Calculated properties

Calculations on trigonal Nb2CH2 [#164] (face: (0 0 1)) with PBEsol yield an A({001})/A_total from the Wulff construction of 31.3 %.